Computed values

TaLa2NaO6 (P21/c) was studied in DFT-r2SCAN, where its unit cell volume (Z = 2) equals 277.6 Å³.